First-principles data

At the HSE06 level, Ba7 Cl4 Co1 O21 V6 (No. 63) shows a calculated least direct gap of 3.94 eV.
According to r2SCAN, Ba1 Pb2 Sr3 (No. 26) has a calculated least direct gap of 0.39 eV and a calculated band gap with spin-orbit coupling of 0.22 eV.